Simulation summary

- Fe2MnAl (P4/mmm): LDA, by the generalised Bloch theorem generalized Bloch theorem (GBT) stabilization energy of a spin spiral with respect to the lowest-energy collinear configuration 0.0 meV per magnetic atom